Computed values

KBiO3 (space group R-3) was studied in the study of doping limits (r2SCAN, against HSE06's band edges), where its p-type doping limit above the valence-band top equals 1.91 eV and its n-type doping limit below the conduction-band bottom equals -1.52 eV.
La3BiO6 (space group Ia-3) was studied in the study of doping limits (r2SCAN, against HSE06's band edges), where its p-type doping limit above the valence-band top equals 0.29 eV and its n-type doping limit below the conduction-band bottom equals 2.03 eV.